When tetragonal Al3Ag12Mg (P4/mmm, tetragonal) is calculated with r²SCAN, the CIELAB lightness L* is 90, the colour parameter a* is -4, the CIE b* is 16 and the CIE 1976 a,b chroma is 17.
When HfZr2Rh5 (Pbam) is calculated with r²SCAN, the CIELAB lightness L* is 78, the colour parameter a* is 2, the CIE b* is 2 and the CIE 1976 a,b chroma is 3.
We ran r²SCAN on monoclinic In3Rh2La3 (C2/m, monoclinic) and found that its CIELAB lightness L* is 78, its colour parameter a* is 0.00, its CIE b* is 8 and its CIE 1976 a,b chroma is 8.
When Y4Rh9Ga5 (R-3m) is calculated with r²SCAN, the CIELAB lightness L* is 84, the colour parameter a* is -2, the CIE b* is 10 and the CIE 1976 a,b chroma is 10.